Simulation summary

TaMoTe4 (Pmn21) by r²SCAN -> unit cell volume (12 atoms) 323.8 Å³, volume per atom 26.98 Å³
PtCo4 (I4/m, no. 87) by HSE06 -> cell volume (Z = 2) 128.6 Å³
TiKCs2Br6 (Immm, no. 71) by r2SCAN+U+rVV10 -> conventional cell volume (20 atoms) 716.8 Å³
WTi2CoN5 (Cmme, no. 67) by r²SCAN -> unit cell volume (36 atoms) 463.0 Å³, volume per atom 12.86 Å³
ZrTiN2 (P-6m2, no. 187) by PBEsol -> volume of the unit cell 42.57 Å³, number of formula units Z 1
LaAg2In (Fm-3m) by PBE -> unit cell volume (16 atoms) 381.0 Å³, volume per atom 23.81 Å³
MnNi3CuIn (R3m) by r²SCAN -> unit cell volume (hexagonal axes) 232.9 Å³, number of formula units Z 3
Zn2CdMg3Te6 (Cm, no. 8) by PET-MAD-S 1.6 (machine-learned potential) -> unit cell volume (24 atoms) 771.6 Å³
PBr5 (Pbcm) by HSE06+D3 -> unit cell volume (Z = 4) 772.3 Å³
Pt3Ru6Nb2Ta (C2/m, no. 12) by vdW-DF3-opt1 -> unit-cell volume (24 atoms) 352.1 Å³
SnZrSr2O6 (Fm-3m, no. 225) by r²SCAN -> unit cell volume 554.2 Å³, number of atoms in the cell 40
Cs4H4TeSSe2 (Cm, no. 8) by PBEsol -> volume of the conventional unit cell (24 atoms) 791.0 Å³
HfWSe4 (P-6m2, no. 187) by optB88-vdW -> unit cell volume 139.9 Å³, number of formula units Z 1
Bi3AuNi (P63mc, no. 186) by r2SCAN+rVV10 -> cell volume V (10 atoms) 244.0 Å³, volume per atom 24.40 Å³
Ac4PoTe5 (Pmc21, no. 26) by r2SCAN+rVV10 -> volume of the conventional unit cell 758.2 Å³, number of formula units Z 2
Sn3GeO4 (Cm, no. 8) by rVV10 -> unit cell volume 286.2 Å³, number of formula units Z 2, volume per atom 17.89 Å³
Al4Ga2HgLa (P4/mmm, no. 123) by PBEsol+D3 -> volume of the unit cell (8 atoms) 158.9 Å³, volume per atom 19.86 Å³
MnCsCl3 (R3m, no. 160) by SevenNet-0 (machine-learned potential) -> volume of the unit cell (hexagonal axes) 1316 Å³, number of formula units Z 9
La3Zn2CdGa9 (F222) by MACE-MPA-0 (machine-learned potential) -> cell volume 1245 Å³, number of formula units Z 4, volume per atom 20.75 Å³
HgZnSeTe (Pmm2, no. 25) by PBE -> conventional cell volume 119.9 Å³, number of formula units Z 1
Al3GaSbAs3 (Pm, no. 6) by r²SCAN -> unit cell volume 195.2 Å³, number of formula units Z 1
AuCu4Lu (F-43m, no. 216) by r2SCAN+rVV10 -> unit cell volume 337.9 Å³, number of atoms in the cell 24
AuNb3 (Cmmm, no. 65) by PBEsol -> conventional cell volume (8 atoms) 138.0 Å³, volume per atom 17.25 Å³
HgAu7 (Fm-3m, no. 225) by PBEsol -> cell volume 557.1 Å³, number of atoms in the cell 32